Simulation summary

## Ru2AgGe (P1)
DFT-r2SCAN results
conventional cell volume (Z = 20): 1198 Å³

## TiPt5P (P4/mmm)
DFT-r2SCAN results
conventional cell volume (Z = 1): 106.6 Å³

## CdCu<sub>2</sub>O<sub>4</sub>Sn (P-3m1, No. 164)
PET-OMat-S (machine-learned potential) results
conventional cell volume: 120.8 Å³
number of formula units Z: 1

## PtGe2 (Pnnm)
DFT-r2SCAN results
conventional cell volume: 106.2 Å³
number of atoms in the cell: 6

## Li2NiPtO4 (P2/m)
r²SCAN+U results
conventional cell volume: 74.80 Å³
number of atoms in the cell: 8
volume per atom: 9.350 Å³

## beta-Si3N4 (P63/m)
PET-MAD-S 1.6 (machine-learned potential) results
conventional cell volume (Z = 2): 145.5 Å³

## BRh<sub>6</sub>Ti<sub>2</sub> (Fm-3m, No. 225)
DFT-PBE results
conventional cell volume: 491.0 Å³
number of atoms in the cell: 36

## ordered ZnS<sub>0.5</sub>Te<sub>0.5</sub> (C2, No. 5)
PET-OMat-S (machine-learned potential) results
conventional cell volume (8 atoms): 197.5 Å³
volume per atom: 24.68 Å³

## Cs<sub>2</sub>CuSe<sub>4</sub>Ta (P1, No. 1)
r²SCAN+rVV10 results
conventional cell volume (32 atoms): 1080 Å³

## ClCuHgSe (Pbam, No. 55)
DFT-r2SCAN results
conventional cell volume (Z = 4): 384.5 Å³

## LuN<sub>2</sub>Ta (P6<sub>3</sub>/mmc, No. 194)
PET-OMAD-S (machine-learned potential) results
conventional cell volume (Z = 2): 90.01 Å³

## InSn (I-4m2, No. 119)
DFT-PBEsol results
conventional cell volume: 105.9 Å³
number of atoms in the cell: 4

## BrGeI<sub>2</sub> (C2/m, No. 12)
r²SCAN+D4 results
conventional cell volume: 663.7 Å³
number of atoms in the cell: 16

## CdHgS<sub>2</sub> (R3m, No. 160)
rev-vdW-DF2 results
conventional cell volume (hexagonal axes): 311.6 Å³
number of formula units Z: 3
volume per atom: 25.96 Å³

## Fe<sub>2</sub>SeTa<sub>2</sub>Te<sub>5</sub> (Pm, No. 6)
rVV10 results
conventional cell volume (10 atoms): 256.4 Å³

## inverse perovskite InNTi<sub>3</sub>
DFT-r2SCAN results
conventional cell volume: 73.13 Å³
number of formula units Z: 1

## PbPd<sub>2</sub> (P6<sub>3</sub>/mmc, No. 194)
PET-MAD-S 1.6 (machine-learned potential) results
conventional cell volume (6 atoms): 108.6 Å³
volume per atom: 18.10 Å³

## BGaN<sub>4</sub>Zn<sub>3</sub> (Cc, No. 9)
PBE+D3(BJ) results
conventional cell volume (36 atoms): 441.5 Å³
volume per atom: 12.27 Å³

## Ge<sub>2</sub>S<sub>5</sub>Sb<sub>2</sub> (Cm, No. 8)
DFT-PBEsol results
conventional cell volume (Z = 2): 402.3 Å³

## GdPd5Ag2 (Immm)
DFT-r2SCAN results
conventional cell volume: 267.8 Å³
number of atoms in the cell: 16

## As<sub>3</sub>Au<sub>3</sub>CuNb (Cm, No. 8)
r²SCAN+rVV10 results
conventional cell volume: 2853 Å³
number of formula units Z: 20

## Tc<sub>2</sub>Ti<sub>3</sub>ZnZr<sub>2</sub> (P4/mmm, No. 123)
DFT-r2SCAN results
conventional cell volume: 137.0 Å³
number of atoms in the cell: 8
volume per atom: 17.13 Å³

## B<sub>2</sub>CoCuEr (I-4m2, No. 119)
MACE-MPA-0 (machine-learned potential) results
conventional cell volume: 112.3 Å³
number of formula units Z: 2

## GdMnO<sub>8</sub>Sb<sub>2</sub> (P2, No. 3)
HISS results
conventional cell volume: 142.3 Å³
number of atoms in the cell: 12
volume per atom: 11.86 Å³

## GaN<sub>2</sub>Sc (P3m1, No. 156)
MACE-MPA-0 (machine-learned potential) results
conventional cell volume: 127.0 Å³
number of formula units Z: 3

## InNa<sub>4</sub>O<sub>6</sub>V (Cm, No. 8)
PET-OMAD-S+D3(BJ) (machine-learned potential) results
conventional cell volume: 343.0 Å³
number of formula units Z: 2

## BiCl<sub>6</sub>Hf (P-1, No. 2)
r²SCAN+rVV10 results
conventional cell volume (Z = 2): 484.6 Å³

## CaAg2Te2 (P-3m1)
PBEsol+D3(BJ) results
conventional cell volume (Z = 1): 127.2 Å³

## At<sub>2</sub>Zn (P4<sub>2</sub>/nmc, No. 137)
optB86b-vdW results
conventional cell volume (6 atoms): 233.7 Å³

## zinc-blende NbN (F-43m)
optB88-vdW results
conventional cell volume (Z = 4): 109.4 Å³

## F<sub>6</sub>GaNaNi (P4<sub>2</sub>nm, No. 102)
r²SCAN+U results
conventional cell volume: 209.9 Å³
number of formula units Z: 2
volume per atom: 11.66 Å³

## S<sub>2</sub>Sn (R-3m, No. 166)
DFT (LDA) results
conventional cell volume (hexagonal axes, 9 atoms): 198.4 Å³